Calculated properties

* Ba3Sb2O6 (space group P-1), holes: r²SCAN+SOC (remark: The holes are so heavy that they may hop rather than move in bands, which the calculation assumes) 300 K Seebeck coefficient when doped to 1e+18 carriers per cubic centimeter 672 uV/K, 300 K Seebeck coefficient when doped to 1e+19 carriers per cubic centimeter 473 uV/K, 300 K Seebeck coefficient when doped to 1e+20 carriers per cubic centimeter 275 uV/K, 300 K Seebeck coefficient when doped to 1e+21 carriers per cubic centimeter 66 uV/K
* LaYS2F2 (space group P4mm), holes: r²SCAN+SOC 300 K Seebeck coefficient when doped to 1e+18 carriers per cubic centimeter 599 uV/K, 300 K Seebeck coefficient when doped to 1e+19 carriers per cubic centimeter 402 uV/K, 300 K Seebeck coefficient when doped to 1e+20 carriers per cubic centimeter 221 uV/K, 300 K Seebeck coefficient when doped to 1e+21 carriers per cubic centimeter 88 uV/K
* NaI (space group Fm-3m), holes: r²SCAN+SOC 300 K Seebeck coefficient when doped to 1e+18 carriers per cubic centimeter 610 uV/K, 300 K Seebeck coefficient when doped to 1e+19 carriers per cubic centimeter 412 uV/K, 300 K Seebeck coefficient when doped to 1e+20 carriers per cubic centimeter 221 uV/K, 300 K Seebeck coefficient when doped to 1e+21 carriers per cubic centimeter 77 uV/K
* Y3BiO7 (space group Cmcm), electrons: r²SCAN+SOC 300 K Seebeck coefficient when doped to 1e+18 carriers per cubic centimeter -444 uV/K, 300 K Seebeck coefficient when doped to 1e+19 carriers per cubic centimeter -251 uV/K, 300 K Seebeck coefficient when doped to 1e+20 carriers per cubic centimeter -93 uV/K, 300 K Seebeck coefficient when doped to 1e+21 carriers per cubic centimeter -25 uV/K
* NaHoS2 (space group R-3m), electrons: r²SCAN+SOC 300 K Seebeck coefficient when doped to 1e+18 carriers per cubic centimeter -534 uV/K, 300 K Seebeck coefficient when doped to 1e+19 carriers per cubic centimeter -338 uV/K, 300 K Seebeck coefficient when doped to 1e+20 carriers per cubic centimeter -155 uV/K, 300 K Seebeck coefficient when doped to 1e+21 carriers per cubic centimeter -43 uV/K
* rock salt PbSe, holes: HSE06+SOC 300 K Seebeck coefficient when doped to 1e+18 carriers per cubic centimeter 250 uV/K, 300 K Seebeck coefficient when doped to 1e+19 carriers per cubic centimeter 115 uV/K, 300 K Seebeck coefficient when doped to 1e+20 carriers per cubic centimeter 53 uV/K
* YAg2ScO4 (space group P-3m1), holes: r²SCAN+SOC 300 K Seebeck coefficient when doped to 1e+18 carriers per cubic centimeter 753 uV/K, 300 K Seebeck coefficient when doped to 1e+19 carriers per cubic centimeter 555 uV/K, 300 K Seebeck coefficient when doped to 1e+20 carriers per cubic centimeter 358 uV/K, 300 K Seebeck coefficient when doped to 1e+21 carriers per cubic centimeter 171 uV/K
* CuInMo2O8 (space group C2/c), holes: r²SCAN+SOC (remark: The undoped crystal's own electrons and holes change the coefficient by 10 μV/K or more up to 10¹⁹ per cm³ at 600 K and up to 10²⁰ at 900 K, and the second set's often at heavier doping and lower temperature too. Those values, of which some even have their sign reversed, hang on the gap, and on giving electrons and holes the same relaxation time. r2SCAN usually makes a gap too narrow. HSE06 gives these bands a gap of 1.18 eV) 300 K Seebeck coefficient when doped to 1e+18 carriers per cubic centimeter 683 uV/K, 300 K Seebeck coefficient when doped to 1e+19 carriers per cubic centimeter 485 uV/K, 300 K Seebeck coefficient when doped to 1e+20 carriers per cubic centimeter 288 uV/K, 300 K Seebeck coefficient when doped to 1e+21 carriers per cubic centimeter 102 uV/K
* cubic HgTe (space group F-43m), conduction electrons: HSE06+SOC 300 K Seebeck coefficient when doped to 1e+18 carriers per cubic centimeter -81 uV/K, 300 K Seebeck coefficient when doped to 1e+19 carriers per cubic centimeter -45 uV/K
* BiF5 (space group I4/m), conduction electrons: HSE06+SOC 300 K Seebeck coefficient when doped to 1e+18 carriers per cubic centimeter -484 uV/K, 300 K Seebeck coefficient when doped to 1e+19 carriers per cubic centimeter -289 uV/K, 300 K Seebeck coefficient when doped to 1e+20 carriers per cubic centimeter -118 uV/K, 300 K Seebeck coefficient when doped to 1e+21 carriers per cubic centimeter -31 uV/K
* orthorhombic Sr2Si, conduction electrons: HSE06+SOC 300 K Seebeck coefficient when doped to 1e+18 carriers per cubic centimeter -349 uV/K, 300 K Seebeck coefficient when doped to 1e+19 carriers per cubic centimeter -165 uV/K, 300 K Seebeck coefficient when doped to 1e+20 carriers per cubic centimeter -48 uV/K, 300 K Seebeck coefficient when doped to 1e+21 carriers per cubic centimeter -42 uV/K
* BaNb2O3(AsO4)2 (space group R-3m), conduction electrons: HSE06+SOC 300 K Seebeck coefficient when doped to 1e+18 carriers per cubic centimeter -517 uV/K, 300 K Seebeck coefficient when doped to 1e+19 carriers per cubic centimeter -319 uV/K, 300 K Seebeck coefficient when doped to 1e+20 carriers per cubic centimeter -124 uV/K, 300 K Seebeck coefficient when doped to 1e+21 carriers per cubic centimeter -101 uV/K
* alpha-ThCl4, holes: r²SCAN+SOC 300 K Seebeck coefficient when doped to 1e+18 carriers per cubic centimeter 497 uV/K, 300 K Seebeck coefficient when doped to 1e+19 carriers per cubic centimeter 302 uV/K, 300 K Seebeck coefficient when doped to 1e+20 carriers per cubic centimeter 129 uV/K, 300 K Seebeck coefficient when doped to 1e+21 carriers per cubic centimeter 50 uV/K
* CsLi2(OH)3 (space group P21/m), conduction electrons: r²SCAN+SOC 300 K Seebeck coefficient when doped to 1e+18 carriers per cubic centimeter -408 uV/K, 300 K Seebeck coefficient when doped to 1e+19 carriers per cubic centimeter -217 uV/K, 300 K Seebeck coefficient when doped to 1e+20 carriers per cubic centimeter -71 uV/K
* LiPrGe (space group P-62m), holes: HSE06 300 K Seebeck coefficient when doped to 1e+20 carriers per cubic centimeter 67 uV/K, 300 K Seebeck coefficient when doped to 1e+21 carriers per cubic centimeter 63 uV/K
* RbCu2TaTe4 (space group Ama2), conduction electrons: HSE06+SOC 300 K Seebeck coefficient when doped to 1e+18 carriers per cubic centimeter -612 uV/K, 300 K Seebeck coefficient when doped to 1e+19 carriers per cubic centimeter -415 uV/K, 300 K Seebeck coefficient when doped to 1e+20 carriers per cubic centimeter -234 uV/K, 300 K Seebeck coefficient when doped to 1e+21 carriers per cubic centimeter -97 uV/K
* HfS3 (space group Cmcm), conduction electrons: r²SCAN+SOC 300 K Seebeck coefficient when doped to 1e+18 carriers per cubic centimeter -505 uV/K, 300 K Seebeck coefficient when doped to 1e+19 carriers per cubic centimeter -309 uV/K, 300 K Seebeck coefficient when doped to 1e+20 carriers per cubic centimeter -130 uV/K, 300 K Seebeck coefficient when doped to 1e+21 carriers per cubic centimeter -49 uV/K
* Bi2In4S9 (space group P21/m), electrons: r²SCAN+SOC 300 K Seebeck coefficient when doped to 1e+18 carriers per cubic centimeter -556 uV/K, 300 K Seebeck coefficient when doped to 1e+19 carriers per cubic centimeter -359 uV/K, 300 K Seebeck coefficient when doped to 1e+20 carriers per cubic centimeter -169 uV/K
* Ag2GeS3 (space group Cmc21), holes: r²SCAN+SOC (remark: The undoped crystal's own electrons and holes change the coefficient by 10 μV/K or more up to 10¹⁸ per cm³ at 900 K, and the second set's often at heavier doping and lower temperature too. Those values hang on the gap, and on giving electrons and holes the same relaxation time. r2SCAN usually makes a gap too narrow. HSE06 gives these bands a gap of 1.62 eV) 300 K Seebeck coefficient when doped to 1e+18 carriers per cubic centimeter 561 uV/K, 300 K Seebeck coefficient when doped to 1e+19 carriers per cubic centimeter 364 uV/K, 300 K Seebeck coefficient when doped to 1e+20 carriers per cubic centimeter 174 uV/K, 300 K Seebeck coefficient when doped to 1e+21 carriers per cubic centimeter 55 uV/K
* SrTeSe2 (space group Pm), electrons: r²SCAN+SOC (remark: The undoped crystal's own electrons and holes change the coefficient by 10 μV/K or more up to 10¹⁸ per cm³ at 600 K and up to 10¹⁹ at 900 K, and the second set's often at heavier doping and lower temperature too. Those values hang on the gap, and on giving electrons and holes the same relaxation time. r2SCAN usually makes a gap too narrow. HSE06 gives these bands a gap of 0.78 eV) 300 K Seebeck coefficient when doped to 1e+18 carriers per cubic centimeter -347 uV/K, 300 K Seebeck coefficient when doped to 1e+19 carriers per cubic centimeter -173 uV/K, 300 K Seebeck coefficient when doped to 1e+20 carriers per cubic centimeter -77 uV/K, 300 K Seebeck coefficient when doped to 1e+21 carriers per cubic centimeter -35 uV/K
* layered perovskite Sr2Nb2O7 (space group Cmc21), holes: HSE06+SOC 300 K Seebeck coefficient when doped to 1e+18 carriers per cubic centimeter 694 uV/K, 300 K Seebeck coefficient when doped to 1e+19 carriers per cubic centimeter 496 uV/K, 300 K Seebeck coefficient when doped to 1e+20 carriers per cubic centimeter 298 uV/K, 300 K Seebeck coefficient when doped to 1e+21 carriers per cubic centimeter 107 uV/K
* Mg4ZnO5 (space group C2/m), conduction electrons: r²SCAN+SOC 300 K Seebeck coefficient when doped to 1e+18 carriers per cubic centimeter -360 uV/K, 300 K Seebeck coefficient when doped to 1e+19 carriers per cubic centimeter -174 uV/K, 300 K Seebeck coefficient when doped to 1e+20 carriers per cubic centimeter -50 uV/K
* ZnTi(SO4)3 (space group R3c), conduction electrons: r²SCAN+SOC (remark: The electrons are so heavy that they may hop rather than move in bands, which the calculation assumes) 300 K Seebeck coefficient when doped to 1e+18 carriers per cubic centimeter -731 uV/K, 300 K Seebeck coefficient when doped to 1e+19 carriers per cubic centimeter -533 uV/K, 300 K Seebeck coefficient when doped to 1e+20 carriers per cubic centimeter -334 uV/K, 300 K Seebeck coefficient when doped to 1e+21 carriers per cubic centimeter -135 uV/K
* Na2PtS2 (space group Cmc21), holes: HSE06+SOC 300 K Seebeck coefficient when doped to 1e+18 carriers per cubic centimeter 705 uV/K, 300 K Seebeck coefficient when doped to 1e+19 carriers per cubic centimeter 507 uV/K, 300 K Seebeck coefficient when doped to 1e+20 carriers per cubic centimeter 311 uV/K, 300 K Seebeck coefficient when doped to 1e+21 carriers per cubic centimeter 131 uV/K